Calculated properties

With SevenNet-l3i5 (machine-learned potential), we obtain for Pb2HfTiO6 (I4/m) a conventional cell volume of 266.2 Å³ and a number of formula units Z of 2.
Calculations on Ta3Te5Se (Cm) with DFT-r2SCAN yield a unit cell volume (Z = 2) of 460.6 Å³ and a volume per atom of 25.59 Å³.
Calculations on KNaMgTe2 (I-4m2) with PET-OMat-S (machine-learned potential) yield a volume of the conventional unit cell of 348.9 Å³ and a number of formula units Z of 2.
Calculations on ZrPtNi2Si4 (Pm) with DFT-r2SCAN yield a unit cell volume of 116.4 Å³ and a number of atoms in the cell of 8.